First-principles data

MACE-MPA-0 (machine-learned potential) predicts that In2AlBSb4 (Pmm2) has a unit cell volume of 237.6 Å³, a number of formula units Z of 1 and a volume per atom of 29.70 Å³.

HSE06 hybrid DFT predicts that Ba2Bi2O7 (Imma) has a unit cell volume (44 atoms) of 713.4 Å³.

HSE06+D3(BJ) gives trigonal ReVS3Se (P3m1) a unit cell volume of 95.26 Å³ and a number of formula units Z of 1.

r2SCAN meta-GGA gives monoclinic Y4Mg3Rh2 (P2/m) a unit cell volume (9 atoms) of 223.9 Å³ and a volume per atom of 24.88 Å³.

DFT (PBE) gives tetragonal V5MoSi2 (P-4m2) a unit cell volume of 106.2 Å³, a number of formula units Z of 1 and a volume per atom of 13.27 Å³.

MACE-MPA-0 (machine-learned potential) gives NiAl2 (P-3m1) a unit cell volume of 41.47 Å³ and a number of atoms in the cell of 3.

SOGGA gives Na2Li4Ac2BiSb3 (Cm) a unit cell volume of 605.3 Å³ and a number of formula units Z of 2.

DFT (PBEsol) gives RbAgH2Cl4 (I222) a unit cell volume (Z = 2) of 373.7 Å³.